[r2SCAN] SnGe5Si8 [No. 44], arsenic-on-germanium substitution (As_Ge) (site 3 of 5), 1/10 substitution (remark: doubtful): substitutional energy = 0.60 eV
[PBEsol] BaNiGe [No. 62], indium-on-germanium substitution (In_Ge), 1/8 substitution: substitutional energy = 0.94 eV
[PET-OMAD-S (machine-learned potential)] BaCuAs [No. 109], sulfur-on-arsenic substitution (S_As), 1/10 substitution: substitutional energy = -0.95 eV
[MACE-MPA-0 (machine-learned potential)] BaCuGe3 [No. 107], potassium-on-barium substitution (K_Ba), 1/5 substitution: substitutional energy = 1.35 eV
[PBEsol] β-lead dioxide, rhenium-on-lead substitution (Re_Pb), 1/8 substitution: substitutional energy = -3.61 eV
[vdW-DF2] PbRu2ZrO6 [No. 146], gallium-on-lead substitution (Ga_Pb), 1/4 substitution (remark: doubtful: it includes the strain energy of another functional's geometry): substitutional energy = -0.36 eV
[optPBE-vdW] suredaite (PbSnS3), bismuth-on-tin substitution (Bi_Sn), 1/8 substitution (remark: doubtful: it includes the strain energy of another functional's geometry): substitutional energy = 1.09 eV
[LDA] Pb2SeTe [Pmmn], I substituting for Te, 1 in 8 (remark: doubtful: it includes the strain energy of another functional's geometry): substitutional energy = -0.36 eV
[r²SCAN+SOC] CaYPd5Si2 [No. 123], scandium-on-yttrium substitution (Sc_Y), 1/4 substitution (remark: doubtful: it includes the strain energy of another functional's geometry): substitutional energy = 0.71 eV
[PBEsol] C11b Cr2Al [No. 139], titanium-on-chromium substitution (Ti_Cr), 1/18 substitution: substitutional energy = 0.12 eV
[vdW-DF-cx] NaAuTe [No. 194], lead-on-gold substitution (Pb_Au), 1/8 substitution (remark: doubtful: it includes the strain energy of another functional's geometry): substitutional energy = 0.69 eV
[r²SCAN+rVV10] In3Ga2Al3As8 [No. 8], tin-on-gallium substitution (Sn_Ga) (site 1 of 2), 1/6 substitution (remark: doubtful: it includes the strain energy of another functional's geometry): substitutional energy = 1.22 eV